Calculations on Zn2O(SO4) in No. 12 with DFT (r2SCAN) yield a formation energy relative to the convex hull of 14 meV per atom, an atomisation energy per atom of 4.08 eV atom⁻¹ and a density of 4.06 g/cm^3.
With r²SCAN+rVV10, we obtain for C14H18Cl2N6O6 in No. 2 a number of electrons in occupied 2p states per N atom of 3.9, a barycentre of the filled part of the N 2p band referenced to the valence band edge Ev of -4.69 eV, a number of electrons in occupied 3p states per Cl atom of 5.1 and a barycentre of the filled part of the Cl 3p band referenced to the valence band edge Ev of -3.57 eV.
With PBEsol+DMFT, we obtain for V3Ru2Fe in No. 123 (under an applied pressure of 12 GPa) a maximum long-time d-shell magnetic moment in the paramagnetic phase of 0.832 μ_B, a highest instantaneous on-site magnetic moment of the d electrons of 1.857 μ_B and a quasiparticle mass renormalization of 1.577.
Calculations on an As atom occupying a S lattice site (As_S) in MgPSeS2 in No. 12 with hybrid DFT (HSE06) (remark: further charges may be stable) yield a (+3/+1) transition level above the valence band of 0.37 eV, a (+3/+1) transition level below the conduction band of 3.08 eV, a (+1/0) donor level above the valence band of 0.71 eV, a donor ionization energy (+1/0) of 2.74 eV, an acceptor ionization energy (0/−1) of 1.69 eV and a (0/−1) acceptor level below the conduction band of 1.76 eV.
Calculations on NbO2F in No. 9 with DFT (LDA) yield a frequency of the lowest Γ-point optical mode (negative values denote imaginary frequencies) of 101.6 cm-1.
Calculations on a-B66C8N26 (density 3.087 g/cm³) with r²SCAN+rVV10 (remark: a learned potential made the glass; the glass is under strong stress; this method failed its lab check; its conductivities tend to be low) yield an AF thermal conductivity at 300 K of 2.23 W/m·K and a thermal diffusivity κ/(ρc) at 300 K of 0.844 mm²/s.
Calculations on Zr3Mn2Ni in P4/mmm with DFT (r2SCAN) yield a 4d-projected local density of states at the Fermi level per eV per zirconium atom of 0.63, a 3d-projected local density of states at the Fermi level per eV per manganese atom of 0.27 and a 3d-projected local density of states at the Fermi level per eV per nickel atom of 0.50.
With DFT (r2SCAN), we obtain for SrLaAg2 in No. 123 a volume-normalized absorption cross section of a small nanosphere in water (400–700 nm) of 31 μm²/μm³ and a volume-normalized absorption cross section of a small nanosphere in water (700–1350 nm) of 8.6 μm²/μm³.